tetragonal Ti3In2Al in #123 by r2SCAN -> quadrupole coupling size (Al) 8.72 MHz, highest NQR line (Al) 2.62 MHz
monoclinic Rb3KZn2Sn2 in #6 by r2SCAN -> quadrupole coupling size (Zn) 38.2 MHz, highest NQR line (Zn) 11.3 MHz
CsBaMn2I8 in P-3 by r2SCAN+U+rVV10 -> quadrupole coupling size (Ba) 34.4 MHz, highest NQR line (Ba) 17.2 MHz, field gradient Vzz (Mn) -1.12 ×10²¹ V/m², field gradient's asymmetry (Mn) 0.00, quadrupole coupling size (Mn) 8.90 MHz, highest NQR line (Mn) 2.67 MHz
monoclinic LiIn2GaI4 in #10 by r2SCAN+rVV10 -> quadrupole coupling size (Ga) 1.80 MHz, highest NQR line (Ga) 0.992 MHz
NaAlSeS in I212121 by r2SCAN -> quadrupole coupling size (S) 11.5 MHz, highest NQR line (S) 6.44 MHz
weberite-type Na2NiAlF7 by r2SCAN+U -> quadrupole coupling size (Al) 1.82 MHz, highest NQR line (Al) 0.544 MHz
triclinic MnCu2Zn8 in #2 by r2SCAN -> quadrupole coupling size (Cu) 6.23 MHz, highest NQR line (Cu) 3.17 MHz
orthorhombic ScNbSb in #62 by r2SCAN -> quadrupole coupling size (Nb) 37.4 MHz, highest NQR line (Nb) 6.13 MHz, field gradient Vzz (Sb) 5.14 ×10²¹ V/m², field gradient's asymmetry (Sb) 0.58, quadrupole coupling size (Sb) 67.5 MHz, highest NQR line (Sb) 19.1 MHz
CuAlGe2S6 in C2/c by r2SCAN -> quadrupole coupling size (Al) 3.49 MHz, highest NQR line (Al) 0.935 MHz, field gradient Vzz (Ge) -2.25 ×10²¹ V/m², field gradient's asymmetry (Ge) 0.90, quadrupole coupling size (Ge) 10.7 MHz, highest NQR line (Ge) 1.66 MHz
BaAuInGe2 in I4mm by r2SCAN -> quadrupole coupling size (In) 112 MHz, highest NQR line (In) 18.7 MHz, field gradient Vzz (Ge) -8.20 ×10²¹ V/m², quadrupole coupling size (Ge) 38.9 MHz, highest NQR line (Ge) 6.47 MHz
tetragonal La2CoPtC in #123 by r2SCAN -> quadrupole coupling size (Co) 85.6 MHz, highest NQR line (Co) 18.3 MHz, field gradient Vzz (C) -2.96 ×10²¹ V/m², field gradient's asymmetry (C) 0.00
hexagonal ZrAuAl in #189 by r2SCAN -> quadrupole coupling size (Al) 3.21 MHz, highest NQR line (Al) 0.935 MHz
tetragonal Ca2CuO2Br2 in #139 by r2SCAN+U+rVV10 -> quadrupole coupling size (Cu) 47.8 MHz, highest NQR line (Cu) 23.9 MHz, field gradient Vzz (O) 8.68 ×10²¹ V/m², field gradient's asymmetry (O) 0.25, quadrupole coupling size (O) 5.37 MHz, highest NQR line (O) 1.59 MHz
tetragonal Ba2Ag3ZnAl4 in #115 by r2SCAN -> quadrupole coupling size (Zn) 3.22 MHz, highest NQR line (Zn) 0.966 MHz
monoclinic KCoCrSe3 in #11 by r2SCAN -> quadrupole coupling size (Co) 14.0 MHz, highest NQR line (Co) 2.76 MHz, field gradient Vzz (Cr) 1.61 ×10²¹ V/m², field gradient's asymmetry (Cr) 0.19, quadrupole coupling size (Cr) 5.86 MHz, highest NQR line (Cr) 2.95 MHz
orthorhombic Sc2Mg3Zr2 in #65 by r2SCAN -> quadrupole coupling size (Zr) 16.4 MHz, highest NQR line (Zr) 4.77 MHz
tetragonal MoNi9Ge2 in #123 by r2SCAN -> quadrupole coupling size (Ge) 4.04 MHz, highest NQR line (Ge) 0.674 MHz
rhombohedral Na6AmO6 in #148 by r2SCAN -> quadrupole coupling size (O) 3.42 MHz, highest NQR line (O) 0.974 MHz
hexagonal NbMoSi in #189 by r2SCAN -> quadrupole coupling size (Mo) 2.29 MHz, highest NQR line (Mo) 0.609 MHz
tetragonal BiMg30VO32 in #123 by r2SCAN+U -> quadrupole coupling size (V) 1.94 MHz, highest NQR line (V) 0.416 MHz
tetragonal Fe2NiB in #82 by r2SCAN -> quadrupole coupling size (B) 0.377 MHz, highest NQR line (B) 0.196 MHz
orthorhombic CoGaGe in #62 by r2SCAN -> quadrupole coupling size (Ga) 37.0 MHz, highest NQR line (Ga) 20.3 MHz, field gradient Vzz (Ge) -9.71 ×10²¹ V/m², field gradient's asymmetry (Ge) 0.95, quadrupole coupling size (Ge) 46.0 MHz, highest NQR line (Ge) 7.07 MHz
alpha-Li2ZnGeS4 by r2SCAN -> quadrupole coupling size (Ge) 3.01 MHz, highest NQR line (Ge) 0.465 MHz
monoclinic CsBeI3 in #12 by r2SCAN+rVV10 -> quadrupole coupling size (Be) 0.213 MHz, highest NQR line (Be) 0.116 MHz